trigonal CdYCsCl₆ (P312, trigonal)
functional: LDA
G_VRH: 4.97 GPa
polycrystalline Young's modulus (Hill): 13.32 GPa
stiffness matrix element C11: 35.34 GPa
stiffness matrix element C12: 21.58 GPa
stiffness matrix element C13: 14.02 GPa

orthorhombic Pt₃CoFe₂ (Cmmm, orthorhombic)
functional: EAM (force field)
G_VRH: 59.67 GPa
polycrystalline Young's modulus (Hill): 164.2 GPa
Poisson's ratio (Voigt–Reuss–Hill average): 0.376
longitudinal sound velocity vl (polycrystalline): 4.287 km s⁻¹
polycrystalline transverse sound velocity: 1.914 km s⁻¹
Debye characteristic temperature from elastic data: 274.5 K

Mo2NbRu2Cu (P4mm)
functional: PET-OMat-S (machine-learned potential)
G_VRH: 77.93 GPa
polycrystalline Young's modulus (Hill): 208.0 GPa
stiffness matrix element C11: 348.7 GPa
stiffness matrix element C12: 99.75 GPa
stiffness matrix element C13: 182.0 GPa
stiffness matrix element C33: 261.0 GPa

rhombohedral Zn₂Hg₃S₄Te (R3m, rhombohedral)
functional: PET-MAD-S 1.6 (machine-learned potential)
G_VRH: 17.52 GPa
polycrystalline Young's modulus (Hill): 47.60 GPa
stiffness matrix element C11: 81.62 GPa
stiffness matrix element C12: 41.83 GPa
stiffness matrix element C13: 39.61 GPa
stiffness matrix element C33: 99.78 GPa

monoclinic Zn₂IrTi (P2₁/m, monoclinic)
functional: PET-MAD-S 1.6 (machine-learned potential)
G_VRH: 59.23 GPa
polycrystalline Young's modulus (Hill): 155.5 GPa
Poisson's ratio (Voigt–Reuss–Hill average): 0.312
longitudinal sound velocity vl (polycrystalline): 4.512 km s⁻¹
polycrystalline transverse sound velocity: 2.357 km s⁻¹
Debye characteristic temperature from elastic data: 322.4 K

monoclinic In₂ScLuN₄ (P2/m, monoclinic)
functional: PET-OMAD-S (machine-learned potential)
G_VRH: 107.1 GPa
polycrystalline Young's modulus (Hill): 270.9 GPa
Poisson's ratio (Voigt–Reuss–Hill average): 0.265
longitudinal sound velocity vl (polycrystalline): 6.252 km s⁻¹
polycrystalline transverse sound velocity: 3.537 km s⁻¹
Debye characteristic temperature from elastic data: 507.9 K

YGaO2S (P4mm)
functional: PET-OMAD-S (machine-learned potential)
G_VRH: 53.12 GPa
polycrystalline Young's modulus (Hill): 137.0 GPa
stiffness matrix element C11: 195.5 GPa
stiffness matrix element C12: 100.3 GPa
stiffness matrix element C13: 56.20 GPa
stiffness matrix element C33: 171.6 GPa

orthorhombic ZrSSe (Pnma, orthorhombic)
functional: r²SCAN
G_VRH: 35.59 GPa
polycrystalline Young's modulus (Hill): 92.68 GPa
Poisson's ratio (Voigt–Reuss–Hill average): 0.302
longitudinal sound velocity vl (polycrystalline): 4.954 km s⁻¹
polycrystalline transverse sound velocity: 2.639 km s⁻¹

tetragonal Ru₂MnSb (P4/mmm, tetragonal)
functional: PET-OMat-S (machine-learned potential)
G_VRH: 90.25 GPa
polycrystalline Young's modulus (Hill): 234.0 GPa
stiffness matrix element C11: 320.0 GPa
stiffness matrix element C12: 98.00 GPa
stiffness matrix element C13: 151.4 GPa
stiffness matrix element C33: 285.1 GPa

SrBaNBr (R-3m)
functional: GGA-PBEsol
G_VRH: 24.02 GPa
polycrystalline Young's modulus (Hill): 61.45 GPa
stiffness matrix element C11: 78.03 GPa
stiffness matrix element C12: 29.70 GPa
stiffness matrix element C13: 28.67 GPa

Cd4S2SeTe (I-42m)
functional: Stillinger-Weber (force field)
G_VRH: 31.55 GPa
polycrystalline Young's modulus (Hill): 79.21 GPa
maximum phonon frequency at Γ (simulation cell): 364.7 cm^-1
energy relative to the P4̄m2 ordering: 1.110 meV per atom
Poisson's ratio (Voigt–Reuss–Hill average): 0.255
longitudinal sound velocity vl (polycrystalline): 4.216 km s⁻¹

rhombohedral Ga₃In₅P₄As₄ (R3m, rhombohedral)
functional: PET-MAD-S 1.6 (machine-learned potential)
G_VRH: 32.44 GPa
polycrystalline Young's modulus (Hill): 82.96 GPa
stiffness matrix element C11: 109.9 GPa
stiffness matrix element C12: 40.80 GPa
stiffness matrix element C13: 33.68 GPa
stiffness matrix element C33: 127.0 GPa